1. Ti2VSi5Sb (space group Pmmn): r2SCAN conventional cell volume 267.7 Å³, number of atoms in the cell 18, volume per atom 14.87 Å³
2. C15 Co2Zr (space group Fd-3m): TM conventional cell volume 318.4 Å³, number of formula units Z 8
3. In3RhTe (space group Pnma): PBEsol conventional cell volume 498.6 Å³, number of formula units Z 4, volume per atom 24.93 Å³
4. Na2HF (space group P4/mmm): PET-OMAD-S (machine-learned potential) conventional cell volume (Z = 1) 52.19 Å³, volume per atom 13.05 Å³
5. AlRh2Mg (space group Fm-3m): PW91 conventional cell volume (16 atoms) 228.3 Å³, volume per atom 14.27 Å³
6. Pt2Ir2La5 (space group Cmce): r2SCAN conventional cell volume (36 atoms) 935.3 Å³
7. TiCu2F6 (space group P-31m): r2SCAN conventional cell volume (Z = 1) 105.8 Å³
8. ordered Hg0.5Zn0.5SnSb2 (space group C2): PBEsol conventional cell volume 522.7 Å³, number of atoms in the cell 16
9. Ga4NP2As (space group P-4m2): AM05 conventional cell volume 145.5 Å³, number of atoms in the cell 8
10. ordered InP0.5As0.5 (space group P-4m2): r2SCAN conventional cell volume 108.3 Å³, number of atoms in the cell 4
11. AuSb (space group Fm-3m): LAK conventional cell volume (8 atoms) 200.6 Å³
12. Al2Te2BrCl (space group Cm): r2SCAN+rVV10 conventional cell volume 382.9 Å³, number of formula units Z 2, volume per atom 31.91 Å³
13. AlMoGe (space group P3212): r2SCAN conventional cell volume 134.3 Å³, number of atoms in the cell 9
14. VWNb2O8 (space group P2/m): LDA conventional cell volume 129.2 Å³, number of formula units Z 1
15. Ti2CO (space group P-6m2): PBEsol+U conventional cell volume (4 atoms) 42.21 Å³
16. ordered PbZr0.5Ti0.5O3 (space group I4mm): PET-MAD-S 1.6 (machine-learned potential) conventional cell volume 271.3 Å³, number of atoms in the cell 20
17. Mn2SrP4 (space group I4/mmm): r2SCAN conventional cell volume 251.9 Å³, number of formula units Z 2
18. ZnSn2MgSe4 (space group P-42m): PET-OMat-S (machine-learned potential) conventional cell volume 253.2 Å³, number of formula units Z 1
19. Bi8Te3 (space group R-3m): PBE conventional cell volume (hexagonal axes) 1198 Å³, number of atoms in the cell 33, volume per atom 36.31 Å³
20. stannite-type SnHgCu2Te4: PET-OMAD-S (machine-learned potential) conventional cell volume 474.4 Å³, number of formula units Z 2
21. cubic perovskite NiKF3: PBEsol (remark: not the ground state) conventional cell volume (5 atoms) 64.01 Å³
22. ordered Mg0.5Hg0.25Zn0.25Se (space group R3m): LDA conventional cell volume (hexagonal axes) 603.3 Å³, number of atoms in the cell 24
23. PbSiO3 (space group Pm-3m): optPBE-vdW conventional cell volume (Z = 1) 52.93 Å³
24. RbSbBr2F2 (space group P21/m): r2SCAN conventional cell volume 337.8 Å³, number of formula units Z 2
25. thortveitite-type In2Ge2O7 (space group C2/m): PBE0 conventional cell volume (Z = 2) 284.9 Å³
26. ordered SrPd2In0.25Ga0.75 (space group Fmm2): PET-OMat-S (machine-learned potential) conventional cell volume 1480 Å³, number of atoms in the cell 64
27. ordered Ga1.5Al0.5NAs (space group Cm): MS-PBEl conventional cell volume 266.2 Å³, number of atoms in the cell 16
28. In3LiAs2Te2 (space group P-4m2): r2SCAN conventional cell volume 245.4 Å³, number of atoms in the cell 8
29. BiAlO3 (space group R-3): r2SCAN+D4 conventional cell volume (hexagonal axes) 426.3 Å³, number of formula units Z 6
30. Mn2As (space group P4/nmm): r2SCAN conventional cell volume 94.03 Å³, number of atoms in the cell 6, volume per atom 15.67 Å³
31. orthorhombic TiLaO3: PBE conventional cell volume (Z = 4) 250.2 Å³
32. half-Heusler ZnLiAs (space group F-43m): r2SCAN conventional cell volume 206.0 Å³, number of atoms in the cell 12